DFT results

When HgPm4S2 (Cmcm, #63) is calculated with r2SCAN+rVV10, the unit cell volume is 749.3 Å³, the number of formula units Z is 4 and the volume per atom is 26.76 Å³. We ran r²SCAN on Ga2AlSb3 (P63mc) and found that its unit cell volume is 348.5 Å³ and its number of atoms in the cell is 12. We ran r²SCAN on RbF3 (P2_12_12_1, #19) and found that its unit cell volume (16 atoms) is 288.8 Å³ and its volume per atom is 18.05 Å³. When C15 Co2Zr is calculated with SevenNet-0 (machine-learned potential), the volume of the conventional unit cell (24 atoms) is 332.3 Å³. We ran r2SCANh on Si4C3 (I2_13, #199) and found that its volume of the unit cell is 331.2 Å³, its number of atoms in the cell is 28 and its volume per atom is 11.83 Å³. We ran GGA-PBEsol on MoNbN2 (P-6, #174) and found that its unit cell volume is 130.4 Å³ and its number of atoms in the cell is 12. When MgHfZn2 (P3m1) is calculated with r²SCAN, the volume of the conventional unit cell (Z = 3) is 206.0 Å³ and the volume per atom is 17.17 Å³. We ran r²SCAN on HgBe3S2Te2 (R3m, #160) and found that its unit cell volume (hexagonal axes) is 511.3 Å³ and its number of atoms in the cell is 24. We ran HSE06 on InI (Fm-3m, #225) and found that its cell volume (8 atoms) is 349.3 Å³. We ran PET-OMAD-S (machine-learned potential) on Cd4S2SeTe (R3m, #160) and found that its unit-cell volume (hexagonal axes) is 666.0 Å³, its number of formula units Z is 3 and its volume per atom is 27.75 Å³. When Ti3WCN (Amm2, #38) is calculated with HISS, the unit-cell volume (Z = 2) is 146.0 Å³ and the volume per atom is 12.17 Å³. We ran r²SCAN on Bi2Ca3O (Pbam, #55) and found that its cell volume (24 atoms) is 645.1 Å³.